Simulation summary

Calculations on the sodium silver thallium sulfide Na₂AgTl₃S₆ in No. 12 (+2.25% isotropic strain within the (001) plane) with hybrid DFT (HSE06) yield a calculated min. direct gap of 1.056 eV, an energy relative to the unstrained structure of 6.934 meV/atom and an average in-plane stress (σxx + σyy)/2 (tensile > 0) of 2.209 GPa.
With AM05, we obtain for Cd₄HgSe₂Te₃ in No. 160 (remark: doubtful: the gap is so narrow that the bands may be crossed or inverted) a calculated min. direct gap of 0.054 eV.
With DFT (PBEsol), we obtain for the gallium aluminum antimonide Ga₃Al₄Sb₇ in No. 160 a calculated min. direct gap of 0.426 eV.
With r2SCAN-L, we obtain for GaAl2BAs4 in P3m1 (on the lattice of GaAl2BP4) a calculated min. direct gap of 0.465 eV.
With DFT (PBEsol), we obtain for the (100) surface of CuIn2AsS2 in I-4m2 (8.1 Å film) a calculated min. direct gap of 0.363 eV.
Calculations on the gallium oxide Ga₂O₃ in No. 60 with hybrid DFT (HSE06) yield a calculated min. direct gap of 4.485 eV. In the lab, Ga2O3 (β, C2/m) shows a smallest direct gap of 4.9 eV (ARPES).
Calculations on chalcopyrite CdSnP₂ with hybrid DFT (HSE06) yield a calculated min. direct gap of 1.176 eV. Experiment gives it a band gap of 1.17 eV (chalcopyrite, 298 K, direct).
With TASK, we obtain for a sheet of InRhBr6 in C2 (2 layers) a calculated min. direct gap of 2.185 eV.